Ta₃C (R-3m) was studied in r2SCAN, where its interband ε2 (0.5 eV) equals 60, its interband ε2 (0.75 eV) equals 64, its interband ε2 (1 eV) equals 40, its interband ε2 (1.25 eV) equals 31, its interband ε2 (1.5 eV) equals 25 and its interband ε2 (2 eV) equals 18. O on As's site in ZnGa4As4S (R3m) (site 3a at 0 0 0.95) was studied in r2SCAN with HSE06 band edges, where its unpaired electrons (charge +1) equals 0.00, its unpaired electrons (charge 0) equals 1 and its unpaired electrons (charge -1) equals 0.00. La₆As₅F (C2/m) was studied in r2SCAN+rVV10, where its shear modulus equals 38.5 GPa, its Young's modulus equals 96.6 GPa, its Poisson ratio equals 0.26, its density equals 6.09 g/cm³, its hydrostatic bulk modulus equals 66.1 GPa and its universal anisotropy index equals 0.75. Within r2SCAN, YbMgNiH₄ (P2₁3) is found to have a bulk over shear modulus of 1.59, a longitudinal sound speed of 4.08 km/s, a transverse sound speed of 2.39 km/s, a mean sound speed of 2.65 km/s, a Debye temperature of 362 K and a minimum lattice thermal conductivity of 1.0 W/(m K). Within r2SCAN, Y2Ir12P7 (P-3) is found to have an electrons per atom (filled shells, Y 4d) of 2.2, a band centre from the Fermi level (filled shells, Y 4d) of -3.90 eV, an electrons per atom (filled shells, Ir 5d) of 7.9, a band centre from the Fermi level (filled shells, Ir 5d) of -3.85 eV, an electrons per atom (filled shells, P 3p) of 3.4 and a band centre from the Fermi level (filled shells, P 3p) of -6.43 eV. C10H8Cl2CuN2 (P-1) was studied in r2SCAN+rVV10, where its net magnetic moment equals 0.04 μB per atom. AuGaTe₂ (Ibam) was studied in r2SCAN+rVV10, where its mean Bader basin volume (Au) equals 28.2 Å³, its mean Bader basin volume (Ga) equals 17.0 Å³ and its mean Bader basin volume (Te) equals 34.7 Å³. The (010) surface of Co2SiP (P21/c) (no spin) was studied in r2SCAN, where its surface energy equals 2.18 J/m². Within r2SCAN+rVV10, tetragonal NbAs(001) on orthorhombic Bi₂GeO₅(100) is found to have a shortest distance across of 2.01 Å. larnite (Ca₂SiO₄) (T = 300 K) was studied in r2SCAN, where its lattice thermal conductivity equals 2.9 W/(m K), its isotopically pure lattice thermal conductivity equals 2.9 W/(m K), its lattice thermal conductivity in 100 nm grains equals 2.5 W/(m K), its lattice thermal diffusivity equals 1.2 mm²/s, its isochoric heat capacity equals 2.46 MJ/(m³ K) and its heat capacity weighted anharmonic linewidth percent of frequency equals 2.7. Gd₃Si₅ on a GaSb(110) substrate was studied in r2SCAN with HSE06 band edges (remark: this method failed a lab check: a barrier's change between two contacts on one III–V crystal; this method failed a lab check: a barrier's change between two nitrides or other such compounds on Si or Ge; 4f levels left out), where its electron barrier equals 0.126 eV and its hole barrier equals 0.412 eV. Within r2SCAN with HSE06 band edges, substitutional N on the Se site in Mg₂OSe (Pmmn) (remark: further charges may be stable) is found to have a zero phonon line (electron capture at charge 0) of 2.73 eV, a relaxation energy (electron capture at charge 0) of 0.97 eV, a mean phonon energy (electron capture at charge 0) of 39 meV, a lower bound on the Huang Rhys factor (electron capture at charge 0) of 24.8, a classical barrier to nonradiative capture (electron capture at charge 0) of 0.81 eV and an emission peak if radiative (electron capture at charge 0) of 1.77 eV. Within mBEEF, a neutral O interstitial in Ti5Ta2Pd (Fmm2) (32-atom cell) is found to have a density of states within about 0.4 eV of the Fermi level of 1.210 states/eV per atom. Within HSE06, the (11-1) surface of Cu2Ga2Te3Se (C2) (ending in CuGaTeSe over CuTe, from the bulk band edges) is found to have a surface electron affinity of 3.87 eV. Yb₄Os₇Ge₆ (Im-3m) was studied in r2SCAN, where its volume equals 16.6 Å³ per atom. Within PBEsol, the (010) surface of Au₃Ge₂ (P-1) (21.0 Å thick film) is found to have a mean distance to the nearest neighbour of 2.578 Å, a distance between the film's outermost nuclei of 19.56 Å and a shortest distance between two atoms of 2.510 Å. MgPdCuSi (F-43m) was studied in r2SCAN, where its nearest neighbours (Mg–Cu) equals 2.62 Å, its nearest neighbours (Mg–Pd) equals 2.62 Å and its nearest neighbours (Pd–Si) equals 2.62 Å. Within PBEsol, CsRbNa₂ZrTiO₆ (Amm2) is found to have a shear modulus (Hill average) of 21.32 GPa, a Young's modulus (Hill average) of 56.89 GPa, a highest zone-centre vibration of the computed cell of 774.8 cm⁻¹, an energy of mixing from CsRbNa2Ti2O6 and CsRbNa2Zr2O6 in the Amm2 structure of 5.806 meV/atom, a Poisson's ratio (Hill average) of 0.334 and a longitudinal speed of sound in a polycrystal of 4.477 km/s. Within r2SCAN, double perovskite Sr₂NdSbO₆ (T = 300 K) is found to have a median free path (heat carriers) of 23 nm, a median speed (heat carriers) of 2.9 km/s and a median lifetime (heat carriers) of 7.7 ps. MnN₄H₈Cl₂ (C2/m) was studied in r2SCAN+rVV10, where its elastic constant (C11) equals 53.6 GPa, its elastic constant (C12) equals 18.5 GPa, its elastic constant (C13) equals 19.0 GPa, its elastic constant (C22) equals 40.0 GPa, its elastic constant (C23) equals 18.3 GPa and its elastic constant (C33) equals 62.3 GPa. Nb(110) on Ga2O3(100) (β-gallia structure) was studied in r2SCAN+rVV10 with HSE06 band edges, where its electron barrier equals 0.25 eV. A defect pair of substitutional Ca on the Hf site and substitutional W on the Hf site in monoclinic HfO₂ (P2₁/c) was studied in HSE06, where its metastable transition level above valence band (+1/0) equals 0.52 eV and its metastable transition level below conduction band (+1/0) equals 5.17 eV. HfSnS₃ (Pnma) was studied in r2SCAN+rVV10, where its rms displacement along one axis at 298 K (Hf) equals 0.099 Å, its rms displacement along one axis at 298 K (Sn) equals 0.147 Å and its rms displacement along one axis at 298 K (S) equals 0.106 Å. Pb₂Nb₂O₃(SeO₃)₄ (C2/c) was studied in optB86b-vdW, where its lattice constant a equals 26.694 Å, its lattice constant b equals 7.027 Å, its lattice constant c equals 7.691 Å and its cell angle β equals 94.01 degrees. Within r2SCAN, Rh₈Ag (I4/mmm) (same cell size and shape as Pt₈Ag) is found to have a theoretical band gap of 0.00 eV. Within r2SCAN+rVV10, K₂NaInP₂ (Ibam) is found to have a mean on site force constant (K) of 27 N/m, a mean on site force constant (Na) of 47 N/m, a mean on site force constant (In) of 125 N/m and a mean on site force constant (P) of 89 N/m. HfIrSn (F-43m) was studied in r2SCAN, where its density equals 12.81 g/cm³, its cohesive energy equals 6.38 eV/atom and its states at Fermi level equals 1.176 per eV per atom. CaZn3S4 (Pmn21) was studied in r2SCAN, where its volume equals 20.6 Å³ per atom. CoPt3Bi8 (P2/m) was studied in r2SCAN+rVV10, where its formation energy equals -0.16 eV per atom. half-Heusler ZrNiSn (F-43m) was studied in HSE06, where its isotropic shear modulus equals 82.8 GPa, its isotropic Young's modulus equals 206 GPa, its isotropic Poisson's ratio equals 0.244, its elastic constant C11 equals 259 GPa, its elastic constant C12 equals 71.7 GPa and its elastic constant C13 equals 71.7 GPa. Experimentally, it has a shear modulus of 85 GPa (half-Heusler, isotropic polycrystal, printed as c44, RUS), a Young's modulus of 214 GPa (half-Heusler, polycrystal, PECS sintered, RUS) and a Poisson's ratio of 0.262 (half-Heusler, polycrystal, PECS sintered). Within r2SCAN, Nb4Ag3 (P6/mmm) (on the lattice of Nb4Cu3) is found to have an elastic constant C33 of 498.9 GPa, an elastic constant C44 of 72.81 GPa, a Poisson's ratio (Hill average) of 0.365, a longitudinal speed of sound in a polycrystal of 6.367 km/s, a transverse speed of sound in a polycrystal of 2.936 km/s and an elastic Debye temperature of 397.5 K. Ca₂PtSi₂ (P4/mbm) was studied in r2SCAN, where its unscreened plasma energy of free electrons equals 2.71 eV, its least unscreened plasma energy over polarisations equals 1.79 eV, its lowest plasmon equals 14.77 eV, its sunlight absorbed by an opaque piece equals 57 %, its daylight through a 10 nm film equals 34 % and its width of hyperbolic range equals 0.00 eV.